DFT (PBEsol) predicts that Ti2Fe in I4/mcm, #140 has a frequency of the lowest Γ-point optical mode (negative values denote imaginary frequencies) of 133.6 cm-1, a linear CTE α_avg (300 K) of 7.357 ppm/°C, a Grüneisen parameter at 300 K of 1.249, an isobaric heat capacity at 300 K of 72.48 J/(mol K) and a S(298.15 K) of 91.53 J/(mol K).
DFT (PBEsol) gives L12 ZrIr3 in Pm-3m a frequency of the lowest Γ-point optical mode (negative values denote imaginary frequencies) of 142.4 cm-1, a linear CTE α_avg (300 K) of 6.585 ppm/°C, a Grüneisen parameter at 300 K of 2.242, an isobaric heat capacity at 300 K of 98.28 J/(mol K) and a S(298.15 K) of 137.60 J/(mol K).
DFT (PBEsol) gives CaMg2Sb2 in P-3m1 a frequency of the lowest Γ-point optical mode (negative values denote imaginary frequencies) of 77.64 cm-1, a linear CTE α_avg (300 K) of 14.33 ppm/°C, an α_⊥c(300 K) of 12.34 ppm/°C, a c-axis coefficient of thermal expansion (CTE) at 300 K of 18.31 ppm/°C, a Grüneisen parameter at 300 K of 1.293 and an isobaric heat capacity at 300 K of 120.20 J/(mol K).
DFT (PBEsol) predicts that Sr2NI in R-3m, #166 has a frequency of the lowest Γ-point optical mode (negative values denote imaginary frequencies) of 66.10 cm-1, a linear CTE α_avg (300 K) of 16.91 ppm/°C, an α_⊥c(300 K) of 16.98 ppm/°C, a c-axis coefficient of thermal expansion (CTE) at 300 K of 16.77 ppm/°C, a Grüneisen parameter at 300 K of 1.585 and an isobaric heat capacity at 300 K of 96.28 J/(mol K).
a learned potential, harmonic, on a structure that the potential relaxed and DFT didn't gives Cs2PbF4 in Aea2 a MLIP ratio of the top to the bottom of the first phonon gap (1 if gapless) of 1, a zero-point energy from a machine-learned potential of 24.0 meV atom⁻¹ and a vibrational entropy at 298 K from a machine-learning potential of 307.3 J/(mol K).
DFT (PBEsol) predicts that NbIrCo2 in P4/mmm, #123 has a frequency of the lowest Γ-point optical mode (negative values denote imaginary frequencies) of 150.4 cm-1, a linear CTE α_avg (300 K) of 7.302 ppm/°C, a Grüneisen parameter at 300 K of 2.022, an isobaric heat capacity at 300 K of 96.36 J/(mol K) and a S(298.15 K) of 118.04 J/(mol K).
PBEsol, harmonic predicts that La3ZrSb5 in P63/mcm has a top-to-bottom frequency ratio of the lowest-lying gap in the PBEsol phonon spectrum (1 when there is no gap) of 1, a phonon zero-point energy (ZPE) with the PBEsol functional of 21.0 meV atom⁻¹ and a PBEsol vibrational entropy S_vib at 298 K of 378.9 J/(mol K).
Experiment gives ZnSnAs2 (I-42d) a heat capacity of 96.4 J/(mol K). r2SCAN+rVV10, harmonic, at constant volume gives chalcopyrite ZnSnAs2 in I-42d, #122 (element: Sn) a C_V(298 K) from r2SCAN harmonic phonons of 94.0 J/(mol K).